First-principles data

* potassium-doped SnS with a dopant concentration of 10^18.75 cm⁻³, grown at 480 °C and anion share 1: our DFT code (r2SCAN) (remark: in holes, at the solubility limit) log10 of the doping limit per cubic centimeter 20.01
* as-grown Ge:Ga (Ga concentration 10^20.27 cm⁻³, growth at 720 °C): HSE (25% exact exchange in Si, 33% in Ge) defect energies with mass action (remark: in holes, at the solubility limit) log10 of the doping limit per cubic centimeter 20.57
* BP, doped with 10^19.6 cm⁻³ Be, grown at 1100 °C with anion share 0.5 and 10^0 bar of hydrogen: VASP (PBEsol with hybrid band edges) (remark: in holes, at the solubility limit) log10 of the doping limit per cubic centimeter 18.64